Al<sub>0.0625</sub>Ga<sub>0.9375</sub>As<sub>0.5625</sub>Sb<sub>0.4375</sub>/InAlAs (In content 50%) heterojunction (substrate: In<sub>0.375</sub>Al<sub>0.625</sub>As(001)) | HSE06 + SOC | conduction band offset (In<sub>0.5</sub>Al<sub>0.5</sub>As relative to Al<sub>0.0625</sub>Ga<sub>0.9375</sub>As<sub>0.5625</sub>Sb<sub>0.4375</sub>) -0.00149 eV | valence band offset (Al<sub>0.0625</sub>Ga<sub>0.9375</sub>As<sub>0.5625</sub>Sb<sub>0.4375</sub> relative to In<sub>0.5</sub>Al<sub>0.5</sub>As) 0.624 eV | calculated band gap E<sub>g</sub> of Al<sub>0.0625</sub>Ga<sub>0.9375</sub>As<sub>0.5625</sub>Sb<sub>0.4375</sub> 0.845 eV | calculated band gap E<sub>g</sub> of In<sub>0.5</sub>Al<sub>0.5</sub>As 1.47 eV
InAlP (In content 18.75%)/gallium phosphide heterojunction (substrate: GaP(001)) | HSE06 + SOC | conduction band offset (GaP relative to In<sub>0.1875</sub>Al<sub>0.8125</sub>P) 0.529 eV | valence band offset (In<sub>0.1875</sub>Al<sub>0.8125</sub>P relative to GaP) -0.383 eV | calculated band gap E<sub>g</sub> of In<sub>0.1875</sub>Al<sub>0.8125</sub>P 2.07 eV | calculated band gap E<sub>g</sub> of GaP 2.22 eV
In<sub>0.1875</sub>Al<sub>0.125</sub>Ga<sub>0.6875</sub>As/In<sub>0.4375</sub>Ga<sub>0.5625</sub>As<sub>0.4375</sub>P<sub>0.5625</sub> heterojunction (substrate: GaAs(001)) | HSE06 + SOC | conduction band offset (In<sub>0.4375</sub>Ga<sub>0.5625</sub>As<sub>0.4375</sub>P<sub>0.5625</sub> relative to In<sub>0.1875</sub>Al<sub>0.125</sub>Ga<sub>0.6875</sub>As) 0.0131 eV | valence band offset (In<sub>0.1875</sub>Al<sub>0.125</sub>Ga<sub>0.6875</sub>As relative to In<sub>0.4375</sub>Ga<sub>0.5625</sub>As<sub>0.4375</sub>P<sub>0.5625</sub>) 0.197 eV | calculated band gap E<sub>g</sub> of In<sub>0.1875</sub>Al<sub>0.125</sub>Ga<sub>0.6875</sub>As 1.23 eV | calculated band gap E<sub>g</sub> of In<sub>0.4375</sub>Ga<sub>0.5625</sub>As<sub>0.4375</sub>P<sub>0.5625</sub> 1.44 eV
β-Al0.5In0.25Ga1.25O3/β-Al0.25In0.25Ga1.5O3 on β-Ga2O3(001) | a dielectric-dependent hybrid + SOC | conduction band offset (β-Al<sub>0.25</sub>In<sub>0.25</sub>Ga<sub>1.5</sub>O<sub>3</sub> relative to β-Al<sub>0.5</sub>In<sub>0.25</sub>Ga<sub>1.25</sub>O<sub>3</sub>) -0.180 eV | calculated band gap E<sub>g</sub> of β-Al<sub>0.5</sub>In<sub>0.25</sub>Ga<sub>1.25</sub>O<sub>3</sub> 5.159 eV | calculated band gap E<sub>g</sub> of β-Al<sub>0.25</sub>In<sub>0.25</sub>Ga<sub>1.5</sub>O<sub>3</sub> 5.036 eV
BaZr0.5Ti0.5O3/K0.5Na0.5Ta0.75Nb0.25O3 on La0.5Y0.5ScO3(001) | a dielectric-dependent hybrid + SOC (remark: this method failed a lab check: barrier for electrons) | conduction band offset (K<sub>0.5</sub>Na<sub>0.5</sub>Ta<sub>0.75</sub>Nb<sub>0.25</sub>O<sub>3</sub> relative to BaZr<sub>0.5</sub>Ti<sub>0.5</sub>O<sub>3</sub>) -0.670 eV
In0.5625Ga0.4375As0.125Sb0.875/GaSb on InAs(110) | HSE06 + SOC | conduction band offset (GaSb relative to In<sub>0.5625</sub>Ga<sub>0.4375</sub>As<sub>0.125</sub>Sb<sub>0.875</sub>) 0.255 eV | calculated band gap E<sub>g</sub> of GaSb 0.619 eV
ZnTe/CdS0.1875Se0.8125 on GaSb(001) | HSE06 + SOC | conduction band offset (CdS<sub>0.1875</sub>Se<sub>0.8125</sub> relative to ZnTe) -1.333 eV | valence band offset (ZnTe relative to CdS<sub>0.1875</sub>Se<sub>0.8125</sub>) 0.834 eV | calculated band gap E<sub>g</sub> of ZnTe 1.959 eV | calculated band gap E<sub>g</sub> of CdS<sub>0.1875</sub>Se<sub>0.8125</sub> 1.460 eV
Hg<sub>0.3125</sub>Cd<sub>0.4375</sub>Mg<sub>0.25</sub>S/ZnMgS (Zn content 18.75%) heterojunction (substrate: GaAs(001)) | HSE06 + SOC | conduction band offset (Zn<sub>0.1875</sub>Mg<sub>0.8125</sub>S relative to Hg<sub>0.3125</sub>Cd<sub>0.4375</sub>Mg<sub>0.25</sub>S) 1.498 eV | valence band offset (Hg<sub>0.3125</sub>Cd<sub>0.4375</sub>Mg<sub>0.25</sub>S relative to Zn<sub>0.1875</sub>Mg<sub>0.8125</sub>S) 0.804 eV | calculated band gap E<sub>g</sub> of Hg<sub>0.3125</sub>Cd<sub>0.4375</sub>Mg<sub>0.25</sub>S 1.857 eV | calculated band gap E<sub>g</sub> of Zn<sub>0.1875</sub>Mg<sub>0.8125</sub>S 4.159 eV
In<sub>0.375</sub>Ga<sub>0.625</sub>As<sub>0.25</sub>Sb<sub>0.75</sub>/AlGaSb (Al content 18.75%) heterojunction (substrate: AlSb(001)) | HSE06 + SOC | conduction band offset (Al<sub>0.1875</sub>Ga<sub>0.8125</sub>Sb relative to In<sub>0.375</sub>Ga<sub>0.625</sub>As<sub>0.25</sub>Sb<sub>0.75</sub>) 0.452 eV | valence band offset (In<sub>0.375</sub>Ga<sub>0.625</sub>As<sub>0.25</sub>Sb<sub>0.75</sub> relative to Al<sub>0.1875</sub>Ga<sub>0.8125</sub>Sb) -0.000387 eV | calculated band gap E<sub>g</sub> of In<sub>0.375</sub>Ga<sub>0.625</sub>As<sub>0.25</sub>Sb<sub>0.75</sub> 0.240 eV | calculated band gap E<sub>g</sub> of Al<sub>0.1875</sub>Ga<sub>0.8125</sub>Sb 0.691 eV
AlGaAs (Al content 87.5%)/In<sub>0.5625</sub>Ga<sub>0.4375</sub>As<sub>0.5625</sub>P<sub>0.4375</sub> heterojunction (substrate: Al<sub>0.875</sub>Ga<sub>0.125</sub>As(001)) | HSE06 + SOC | conduction band offset (In<sub>0.5625</sub>Ga<sub>0.4375</sub>As<sub>0.5625</sub>P<sub>0.4375</sub> relative to Al<sub>0.875</sub>Ga<sub>0.125</sub>As) -0.390 eV | valence band offset (Al<sub>0.875</sub>Ga<sub>0.125</sub>As relative to In<sub>0.5625</sub>Ga<sub>0.4375</sub>As<sub>0.5625</sub>P<sub>0.4375</sub>) -0.449 eV | calculated band gap E<sub>g</sub> of Al<sub>0.875</sub>Ga<sub>0.125</sub>As 1.985 eV | calculated band gap E<sub>g</sub> of In<sub>0.5625</sub>Ga<sub>0.4375</sub>As<sub>0.5625</sub>P<sub>0.4375</sub> 1.146 eV
GaAs0.25Sb0.75/AlAs on In0.77Ga0.23P(110) | HSE06 + SOC | conduction band offset (AlAs relative to GaAs<sub>0.25</sub>Sb<sub>0.75</sub>) 0.0673 eV | valence band offset (GaAs<sub>0.25</sub>Sb<sub>0.75</sub> relative to AlAs) 1.36 eV | calculated band gap E<sub>g</sub> of GaAs<sub>0.25</sub>Sb<sub>0.75</sub> 0.469 eV | calculated band gap E<sub>g</sub> of AlAs 1.90 eV
GaAsP (P content 87.5%)/Al<sub>0.8125</sub>Ga<sub>0.1875</sub>As<sub>0.3125</sub>P<sub>0.6875</sub> heterojunction (substrate: AlP(001)) | HSE06 + SOC | conduction band offset (Al<sub>0.8125</sub>Ga<sub>0.1875</sub>As<sub>0.3125</sub>P<sub>0.6875</sub> relative to GaAs<sub>0.125</sub>P<sub>0.875</sub>) -0.473 eV | valence band offset (GaAs<sub>0.125</sub>P<sub>0.875</sub> relative to Al<sub>0.8125</sub>Ga<sub>0.1875</sub>As<sub>0.3125</sub>P<sub>0.6875</sub>) 0.321 eV | calculated band gap E<sub>g</sub> of GaAs<sub>0.125</sub>P<sub>0.875</sub> 2.147 eV | calculated band gap E<sub>g</sub> of Al<sub>0.8125</sub>Ga<sub>0.1875</sub>As<sub>0.3125</sub>P<sub>0.6875</sub> 1.995 eV
sodium tantalate/yttrium scandate heterojunction (substrate: SrTiO<sub>3</sub>(001)) | a dielectric-dependent hybrid + SOC (remark: this method failed a lab check: barrier for electrons) | conduction band offset (YScO<sub>3</sub> relative to NaTaO<sub>3</sub>) 2.673 eV
InAlAs (In content 50%)/InGaAs (In content 75%) heterojunction (substrate: InP(001)) | HSE06 + SOC | conduction band offset (In<sub>0.75</sub>Ga<sub>0.25</sub>As relative to In<sub>0.5</sub>Al<sub>0.5</sub>As) -0.643 eV | valence band offset (In<sub>0.5</sub>Al<sub>0.5</sub>As relative to In<sub>0.75</sub>Ga<sub>0.25</sub>As) -0.338 eV | calculated band gap E<sub>g</sub> of In<sub>0.5</sub>Al<sub>0.5</sub>As 1.429 eV | calculated band gap E<sub>g</sub> of In<sub>0.75</sub>Ga<sub>0.25</sub>As 0.448 eV
InGaAs (In content 62.5%)/InGaAs (In content 43.75%) heterojunction (substrate: InP(001)) | HSE06 + SOC | conduction band offset (In<sub>0.4375</sub>Ga<sub>0.5625</sub>As relative to In<sub>0.625</sub>Ga<sub>0.375</sub>As) 0.081 eV | valence band offset (In<sub>0.625</sub>Ga<sub>0.375</sub>As relative to In<sub>0.4375</sub>Ga<sub>0.5625</sub>As) 0.010 eV | calculated band gap E<sub>g</sub> of In<sub>0.625</sub>Ga<sub>0.375</sub>As 0.536 eV | calculated band gap E<sub>g</sub> of In<sub>0.4375</sub>Ga<sub>0.5625</sub>As 0.627 eV
InAs0.875Sb0.125/In0.6875Al0.3125As on GaSb(001) | HSE06 + SOC | conduction band offset (In<sub>0.6875</sub>Al<sub>0.3125</sub>As relative to InAs<sub>0.875</sub>Sb<sub>0.125</sub>) 0.377 eV | valence band offset (InAs<sub>0.875</sub>Sb<sub>0.125</sub> relative to In<sub>0.6875</sub>Al<sub>0.3125</sub>As) 0.192 eV | calculated band gap E<sub>g</sub> of InAs<sub>0.875</sub>Sb<sub>0.125</sub> 0.135 eV | calculated band gap E<sub>g</sub> of In<sub>0.6875</sub>Al<sub>0.3125</sub>As 0.704 eV